With r2SCAN, we obtain for Ta3InN6 in C2/m a theoretical VBM–CBM gap of 0.55 eV. With r²SCAN+D3(BJ), we obtain for the (001) surface of Ag3Al in C2/c (7.0 Å film) a theoretical VBM–CBM gap of 0.00 eV. With HSE06, we obtain for a (100) film of TaV5C4 (about 12 Å thick (on the ordered crystal's own axes)) a theoretical VBM–CBM gap of 0.00 eV. With r2SCAN, we obtain for Ag3AsS4 in Pmn21 a theoretical VBM–CBM gap of 0.85 eV. With HSE06, we obtain for Co4Ag3YO12 in Im-3 a theoretical VBM–CBM gap of 2.60 eV. Calculations on CuLa3SiSe7 in P63 with HSE06 yield a theoretical VBM–CBM gap of 2.29 eV. With HSE06, we obtain for Zn3CdTe4 in R3m a theoretical VBM–CBM gap of 1.93 eV. Calculations on Ag3Rb3P2 in R-3m with HSE06 yield a theoretical VBM–CBM gap of 2.00 eV.